DFT results

Formula & Symmetry & Theory & Result \\
\hline
tetragonal VZn$_{2}$In & P4/mmm, #123 & DFT (r2SCAN) & V 3d PDOS at E$_{F}$ (states/eV/V atom) 0.91; Zn 3d PDOS at E$_{F}$ (states/eV/Zn atom) 0.009; In 5s PDOS at E$_{F}$ (states/eV/In atom) 0.021; In 5p PDOS at E$_{F}$ (states/eV/In atom) 0.24 \\
tetragonal La$_{2}$MgAu$_{3}$Ge$_{4}$ & P$\bar{4}$m2, #115 & DFT (r2SCAN) & La 5d PDOS at E$_{F}$ (states/eV/La atom) 0.51; La 4f PDOS at E$_{F}$ (states/eV/La atom) 0.12; Au 5d PDOS at E$_{F}$ (states/eV/Au atom) 0.14; Ge 4s PDOS at E$_{F}$ (states/eV/Ge atom) 0.048; Ge 4p PDOS at E$_{F}$ (states/eV/Ge atom) 0.38 \\